Simulation summary

| Compound | Space group | Case | Functional | Total energy with respect to the P63/m structure [meV per atom] |
|---|---|---|---|---|
| β-Si3N4 | P63/m | started as P63 | r2SCAN meta-GGA | 0.02 |